With r²SCAN, we obtain for Hf<sub>2</sub>FeB<sub>2</sub> (space group Cmmm, no. 65) a density of electronic states at ε<sub>F</sub> of 0.42 per eV per atom. With r²SCAN, we obtain for InP<sub>3</sub>O<sub>9</sub> (space group Cc, no. 9) (absolute temperature 300 K) a grain-interior phonon thermal conductivity parallel to a at 100 nm grain size of 1.4 W/m-K, a grain-interior phonon thermal conductivity parallel to b at 100 nm grain size of 1.4 W/m-K and a c-axis κ<sub>ph</sub> within one 100 nm crystallite of 1.5 W/m-K. Calculations on Hf<sub>3</sub>PtAl<sub>3</sub>Si<sub>2</sub> (space group P-62m, no. 189) with r²SCAN yield a CIELAB lightness of 79, a color coordinate a* of -4, a CIELAB b* (+ yellow, − blue) of 8 and a chroma C* of 9. With r²SCAN, we obtain for Zr2Pd3Pt4 (space group C2/m) a stiffness coefficient c<sub>44</sub> of 104 GPa, a stiffness coefficient c<sub>55</sub> of 73.5 GPa, a stiffness coefficient c<sub>66</sub> of 103 GPa, a stiffness coefficient c<sub>15</sub> of 18.9 GPa, a stiffness coefficient c<sub>25</sub> of 1.0 GPa and a stiffness coefficient c<sub>35</sub> of -34.5 GPa. With WC, we obtain for Nb<sub>3</sub>FeRh<sub>2</sub> (space group P4/mmm, no. 123) a total magnetic moment per atom of 0.00 Bohr magnetons per atom. Calculations on S on As's site in Sr3Si2As4 (space group C2/c) (site 8f at 0.24 0.43 0.25) with r2SCAN+rVV10 with HSE06 band edges yield an E(1+/0) - E<sub>VBM</sub> of 1.47 eV and an E<sub>CBM</sub> - E(1+/0) of 0.03 eV. Calculations on the (14-50) Bi<sub>6</sub>TeO<sub>12</sub> surface (space group R-3, no. 148) with r²SCAN yield a surface formation energy of 0.31 J/m². With r2SCAN+rVV10 with HSE06 band edges, we obtain for Y<sub>3</sub>Ge<sub>5</sub>(011) on ZnSe(100) (remark: this method failed a lab check: a barrier's change between two metals on one substrate) a barrier height Φ<sub>Bn</sub> of 0.95 eV and a barrier height Φ<sub>Bp</sub> of 1.39 eV.